1. a-Al0.9Ta0.1O1.6 on GaN: r²SCAN with hybrid band edges (remark: a learned potential made the glass) valence band offset (GaN relative to Al0.9Ta0.1O1.6) 1.54 eV
2. amorphous SiO2/largely crystalline HfO2 with a mixed oxide layer of 75% Ac and 25% Eu: r²SCAN with HSE06's opening (remark: a learned potential made the glass; 4f levels left out) theoretical slab band gap 4.951 eV
3. SrH2S2, 2D sheet, two layers, parallel, H over Sr: rVV10 bilayer binding energy 0.188 J m⁻²
4. Sc2NbRu5B2 (space group P4/mbm): r²SCAN Drude plasma energy ħΩ_p 3.85 eV, square root of the mean-square Fermi velocity 3.62 ×10⁵ m/s, ρλ 13.5 ×10⁻¹⁶ Ω m², lowest plasma frequency ω_p 2.84 eV, largest principal plasma frequency 5.33 eV, ρλ product along the best axis 7.60 ×10⁻¹⁶ Ω m²
5. ScTiSbO6 (space group P-31c): r²SCAN+rVV10 net spin moment 0.00 μB/atom
6. ZrNbSi (space group Pnma): r²SCAN G 92.8 GPa, Young's modulus 233 GPa, Poisson's ratio 0.26, theoretical density 6.50 g/cm^3, incompressibility K 159 GPa, universal anisotropic index 0.30
7. Pna21 LiB3O5(100) on R-3m RbLaS2(10-14): r²SCAN+rVV10 with HSE06 band edges valence band offset (LiB3O5 relative to RbLaS2) -2.89 eV, conduction band offset (LiB3O5 relative to RbLaS2) 2.10 eV
8. VNi3Pt6 (space group P21/m): r²SCAN Fermi-level DOS projected onto V 3d orbitals (per eV per V atom) 1.24, Fermi-level DOS projected onto Ni 3d orbitals (per eV per Ni atom) 1.09, Fermi-level DOS projected onto Pt 5d orbitals (per eV per Pt atom) 0.51
9. Sr3W2O9 (space group C2/c), Mg interstitial: r²SCAN (remark: may include the filling of a band) voltage on addition of one Mg atom -0.05 V
10. Sr2YHfO6 (space group P2_1/c): r²SCAN Drude plasma energy ħΩ_p 0.89 eV, square root of the mean-square Fermi velocity 0.80 ×10⁵ m/s, ρλ 53.8 ×10⁻¹⁶ Ω m², lowest plasma frequency ω_p 0.87 eV, largest principal plasma frequency 0.92 eV, ρλ product along the best axis 50.5 ×10⁻¹⁶ Ω m²
11. Ac3RhSe2 (space group Immm): r²SCAN+rVV10 nearest-neighbour Rh–Ac distance 2.96 Å, nearest-neighbour Ac–Se distance 3.17 Å
12. MgGa4O7 (space group C2/c), O vacancy, site 4e at 0 0.45 0.25: HSE06 (remark: further charges may be stable) trap level E_t − E_v (+2/0) 2.97 eV, trap depth E_c − E_t (+2/0) 1.53 eV